First-principles data

Q: What does HISS give for Mg3Y3RhPd2 intermetallic (P31m)?
A: The electronic density of states near the Fermi level (within about 0.4 eV) is 0.556 states/eV per atom.

Q: What does HSE06 hybrid DFT give for the vanadium tantalum germanide VTaGe4 (C2/m)?
A: The lowest ω_opt(Γ) (< 0 if imaginary) is 133.9 cm-1.

Task: estimate the r2SCAN meta-GGA result for BiOs2O6 (C2/c).
Answer: Bi-6s N(EF) per eV per Bi atom 0.009, Bi-6p N(EF) per eV per Bi atom 0.086, Os-5d N(EF) per eV per Os atom 0.87 and O-2p N(EF) per eV per O atom 0.15

Task: estimate the DFT-LDA result for indium(III) arsenate (C222_1).
Answer: electron band mass 0.38 mₑ

Q: What does r2SCAN meta-GGA give for α-Ga2O3 (0001) with a MoSi2 overlayer?
A: The interfacial energy σ is 0.75 J/m^2.

Q: What does r2SCAN meta-GGA give for ScRhAu2 (P4/mmm) (+3% uniaxial strain along [110], other dimensions held)?
A: The lowest ω_opt(Γ) (< 0 if imaginary) is 87.80 cm-1.

Q: What does HSE06 hybrid DFT give for the (0 0 1) surface of AsNa2NbO6 (C2/c) (outermost layer a half-occupied layer of Na, subsurface O, from the bulk band edges)?
A: The surface electron affinity (EA) is 3.15 eV.

Task: estimate the r2SCAN meta-GGA result for the (0 1 0) surface of lead zirconate titanate 50/50 (Cm) (outermost layer a half-occupied layer of O, subsurface Pb2ZrTiO2, from the bulk band edges).
Answer: surface ionization potential (IP) 6.35 eV

Q: What does r2SCAN meta-GGA give for LaCo4 intermetallic (I4/mmm)?
A: The nearest-neighbour Co–Co distance is 2.34 Å and the La–Co nearest-neighbor distance is 3.13 Å.

Task: estimate the r2SCAN meta-GGA result for BaIn2Sn3 intermetallic (P6/mmm).
Answer: E_f -0.21 eV per atom

Q: What does r²SCAN+rVV10 give for the (1 1 0) surface of silver magnesium aluminum telluride AgMg2AlTe4 (I-42m) (outermost layer Te, subsurface 2 Mg, from the bulk band edges)?
A: The surface electron affinity (EA) is 3.46 eV.

Task: estimate the r²SCAN+rVV10 result for Pnma GeSe(100) on Pnnm Bi2O2S(021).
Answer: interface separation energy 0.487 J/m^2 and shortest film–substrate distance 1.92 Å

Task: estimate the derived from HSE06, and from the study of doping limits (r²SCAN+rVV10, against HSE06's band edges) result for CdIn4SSb4 (R3m).
Answer: Fermi energy range ΔEF between the two doping limits 0.77 eV

Task: estimate the HSE06 + spin-orbit coupling result for holes in Sr4OF6 (P42/nmc) (remark: The holes are so heavy that they may hop rather than move in bands, which the calculation assumes).
Answer: highest power factor normalised by the relaxation time at 300 K 2.0 ×10¹⁰ W/(m K² s) and highest power factor normalised by the relaxation time at 600 K 1.1 ×10¹⁰ W/(m K² s)

Q: What does r2SCAN meta-GGA give for La6AgAu3 intermetallic (P2_1/m)?
A: The N(EF) is 0.83 per eV per atom.

Task: estimate the r²SCAN + spin-orbit coupling result for Rb2Cr2O7 (P-1).
Answer: valence-band spin splitting 0.00 meV, valence-band linear Rashba/Dresselhaus spin-splitting coefficient 0.00 eV Å, magnitude of the conduction-band spin splitting 0.00 meV and spin-splitting coefficient α for conduction electrons 0.00 eV Å

Q: What does MS0 give for zircon-type ytterbium orthoarsenate (uniaxially strained by -1.5% along [001]) (remark: 4f levels left out)?
A: The calculated direct gap Eg,dir is 4.711 eV.

Q: What does r²SCAN+rVV10 give for amorphous SnO2–ZnO–Ga2O3–Al2O3 (64.4 mol% SnO2, 22.6 mol% ZnO, 7.9 mol% Ga2O3, 5.1 mol% Al2O3) (remark: a learned potential made the glass; this method failed its lab check; its conductivities tend to be low)?
A: The vibrational thermal conductivity at 600 K in the Allen–Feldman model is 0.908 W/m-K.

Q: What does r2SCAN meta-GGA give for HgLi2S3SeSi (Cm)?
A: The calculated bandgap is 1.92 eV.

Task: estimate the r2SCAN meta-GGA result for α-aluminium arsenate.
Answer: electron band mass 0.51 mₑ

Task: estimate the r2SCAN meta-GGA result for PuPtH6 (R-3m).
Answer: Re(ε) at 633 nm 2.1 and Im(ε) at 633 nm 2.7

Q: What does HSE06 hybrid DFT give for AsCd4Cs2K2P3 (Cm) (at a pressure of 1 GPa)?
A: The calculated direct gap Eg,dir is 0.921 eV.

Task: estimate the HSE06 hybrid DFT result for the cobalt nickel germanide Co2NiGe2 (R3m) (uniaxially strained by +1.6% along [11-20]).
Answer: electronic density of states near the Fermi level (within about 0.2 eV) 0.340 states/eV per atom, strain energy per atom 1.740 meV/atom and uniaxial stress (tension positive) 2.927 GPa

Q: What does HSE06 hybrid DFT give for the rubidium calcium cadmium phosphide Rb2CaCdP2 (Ibam)?
A: The calculated bandgap is 1.76 eV.